| Crystal | Space group | Case | Functional | Result |
|---|---|---|---|---|
| lutetium ruthenium boride (LuRu₄B₄) | No. 142 | - | DFT-r2SCAN | reflectance (450 nm) 53 %; reflectance (550 nm) 56 %; reflectance (633 nm) 56 %; reflectance (650 nm) 56 % |
| Sc₆Sb₅As | No. 12 | - | DFT-r2SCAN | states at Fermi level with spin-orbit coupling 0.14 per eV per atom |
| AgCoF6 | P-1 | (010) surface, ending in F over F and F | r2SCAN+U+rVV10 | surface energy 0.3 J/m² |
| ordered Hg₀.₈Cd₀.₂Te | No. 156 | - | r2SCAN+rVV10 | states at Fermi level with spin-orbit coupling 0.00 per eV per atom |